Computed values

With r2SCAN meta-GGA, we obtain for Tl2Cu2Zr3S8 [C2/m] a per-atom electron population of the occupied S(3p) states of 4.7 and a VBM-referenced center of mass of the occupied S 3p partial DOS of -3.02 eV.
With r2SCAN+rVV10 with HSE06 band edges, we obtain for Mn on Sc's site in Rb2YScTe4 [P2/m] (in the growth that favours it most) an E_f(q = -1, EF = E_VBM) of 1.22 eV.